First-principles data

Ti6RuZn5 in Cmmm
functional: r²SCAN
−ε′/ε″ (633 nm): 0.03
percentage of solar radiation absorbed by an opaque slab: 43 %
visible light transmittance of a 10 nm film: 21 %
energy width ΔE of the hyperbolic window: 0.00 eV
⟨ε_2^inter⟩ (800–2500 nm): 39